First-principles data

compound  symmetry  theory  result
La2Am  R-3m  r²SCAN  unit cell volume (hexagonal axes) 665.3 Å³; number of atoms in the cell 18
cubic perovskite Cl₃CsEu  -  GGA-PBE  unit cell volume 183.1 Å³; number of atoms in the cell 5
CNiSr  C2/m  r²SCAN  unit cell volume (12 atoms) 204.0 Å³; volume per atom 17.00 Å³
HfRe2  Fd-3m  r²SCAN  unit cell volume (24 atoms) 410.6 Å³; volume per atom 17.11 Å³
O₄SeTe  Pmc2₁  r²SCAN+rVV10  volume of the conventional unit cell 171.9 Å³; number of formula units Z 2
monazite LaO₄P  -  rVV10  cell volume V 315.1 Å³; number of formula units Z 4
Sc2InGaO6  R3  GGA-PBE  cell volume V (hexagonal axes) 352.7 Å³; number of atoms in the cell 30; volume per atom 11.76 Å³
AlN  P42/mnm  r²SCAN+D3(BJ)  unit-cell volume 85.65 Å³; number of formula units Z 4; volume per atom 10.71 Å³
Na2SeI4  I4/mmm  r²SCAN  cell volume (14 atoms) 531.2 Å³; volume per atom 37.95 Å³
Al₄GaLa₂Si  Amm2  r²SCAN  conventional cell volume (16 atoms) 345.5 Å³; volume per atom 21.59 Å³
AuNiPt  I4mm  r²SCAN  volume of the conventional unit cell 87.36 Å³; number of formula units Z 2
Ag₇P₃PbS₁₂  P2₁/c  GGA-PBEsol  volume of the unit cell 1914 Å³; number of formula units Z 4
LiO₄RbS  F4̄3m  r²SCAN  volume of the conventional unit cell (Z = 4) 452.7 Å³
AlF₆Ir  R3̄  GGA-PBEsol  conventional cell volume (hexagonal axes) 274.4 Å³; number of formula units Z 3; volume per atom 11.43 Å³
H₆PbSr  R3̄  r²SCAN  unit cell volume (hexagonal axes) 285.4 Å³; number of formula units Z 3
orthorhombic GaLaO₃  -  GGA-PBEsol  unit cell volume 235.2 Å³; number of atoms in the cell 20; volume per atom 11.76 Å³
AlLaZn₃  I4mm  r²SCAN+SOC  volume of the conventional unit cell (Z = 2) 197.2 Å³
GaIn₃P₄  P3m1  PET-OMAD-S (machine-learned potential)  unit cell volume (8 atoms) 192.7 Å³
Pd₅Zn₃  Cmmm  PET-MAD-S 1.6 (machine-learned potential)  unit cell volume (16 atoms) 227.5 Å³; volume per atom 14.22 Å³
Sc₃Zr  P4/mmm  LDA  cell volume (Z = 1) 88.42 Å³; volume per atom 22.11 Å³
B₂GeO₆Pb  R3̄  SevenNet-0 (machine-learned potential)  unit cell volume (hexagonal axes, 30 atoms) 342.5 Å³
AlCu₂  I4/mmm  optB88-vdW  cell volume V 77.73 Å³; number of atoms in the cell 6
CCa₂Co₂Ge₂  C2/m  PET-OMat-S (machine-learned potential)  cell volume V 235.4 Å³; number of formula units Z 2
D022-Al₃Mg  I4/mmm  HSE  unit cell volume 141.2 Å³; number of formula units Z 2